Simulation summary

Q: What does r2SCAN give for C1 N3 Sn4 Zr8 (No. 164)?
A: The volume of the conventional unit cell (16 atoms) is 280.0 Å³.

Task: estimate the r2SCAN result for RbY2AsS2 (P-3m1).
Answer: unit cell volume (6 atoms) 159.7 Å³

Q: What does HSE06 give for strontium lead hafnium oxide (SrPbHf₂O₆) (No. 44)?
A: The cell volume is 276.2 Å³, the number of atoms in the cell is 20 and the volume per atom is 13.81 Å³.

Q: What does r²SCAN+U give for Co2 Ge1 O5 (No. 2)?
A: The conventional cell volume is 305.6 Å³ and the number of atoms in the cell is 32.

Task: estimate the r2SCAN result for F1 H1 Mg1 (No. 24).
Answer: cell volume 299.7 Å³ and number of formula units Z 4

Task: estimate the r²SCAN+U result for F3 H1 Mn2 (No. 12).
Answer: unit cell volume (24 atoms) 305.0 Å³

Task: estimate the PBEsol result for Cd3 S1 Sn2 Te4 (No. 12).
Answer: cell volume V 541.7 Å³ and number of atoms in the cell 20

Q: What does r2SCAN give for lead zirconium oxide (PbZrO₄) (No. 18)?
A: The unit-cell volume is 153.4 Å³ and the number of atoms in the cell is 12.

Task: estimate the PBEsol result for cesium rubidium silver sulfide (CsRbAg₆S₄) (No. 12).
Answer: unit cell volume (24 atoms) 698.9 Å³

Q: What does r²SCAN+rVV10 give for the Mn-Fe-Pt-Ni compound MnFePtNi₅ (No. 38)?
A: The unit cell volume is 185.8 Å³ and the number of atoms in the cell is 16.

Task: estimate the PBEsol result for Pb2Zn2SSe3 (R3m).
Answer: unit cell volume (hexagonal axes) 662.2 Å³, number of formula units Z 3 and volume per atom 27.59 Å³

Task: estimate the LDA result for As1 Fr1 Na2 Te4 (No. 121).
Answer: volume of the unit cell (Z = 2) 589.7 Å³ and volume per atom 36.85 Å³

Q: What does AM05 give for ZrNH (F-43m)?
A: The unit-cell volume (12 atoms) is 123.0 Å³.

Task: estimate the PET-OMat-S (machine-learned potential) result for the Co-Cu compound CoCu (No. 187).
Answer: volume of the conventional unit cell 22.69 Å³ and number of formula units Z 1

Q: What does PBEsol give for titanium germanide (Ti₃Ge) (No. 63)?
A: The unit cell volume (Z = 4) is 248.5 Å³.

Q: What does PBEsol give for copper oxide (Cu₂O) (No. 166)?
A: The volume of the unit cell (hexagonal axes) is 364.2 Å³ and the number of formula units Z is 6.

Q: What does r2SCAN give for Ge1 Te1 (No. 216)?
A: The unit cell volume (Z = 4) is 300.0 Å³.

Task: estimate the HSE06 result for the Sr-Sc-Ga compound SrScGa (No. 129).
Answer: unit cell volume 174.0 Å³ and number of formula units Z 2

Task: estimate the r²SCAN+rVV10 result for cesium tin bromide (CsSn₂Br₅) (No. 140).
Answer: unit-cell volume 1081 Å³ and number of atoms in the cell 32

Task: estimate the r²SCAN+rVV10 result for thallium copper scandium sulfide (TlCuSc₂S₄) (No. 10).
Answer: unit cell volume 325.6 Å³ and number of atoms in the cell 16

Task: estimate the HSE06 result for ordered Ba₀.₅Sr₀.₅Cl₂ (No. 166).
Answer: cell volume V (hexagonal axes) 555.0 Å³ and number of atoms in the cell 18

Q: What does rev-vdW-DF2 give for F4 Ge1 Sn1 (No. 5)?
A: The unit cell volume is 203.4 Å³ and the number of formula units Z is 2.

Task: estimate the PW91 result for zirconium tantalum carbide (ZrTaC₂) (No. 123).
Answer: cell volume (Z = 1) 47.98 Å³

Task: estimate the r2SCAN result for potassium manganese hydride (KMn₂H₅) (No. 23).
Answer: volume of the conventional unit cell (16 atoms) 226.1 Å³ and volume per atom 14.13 Å³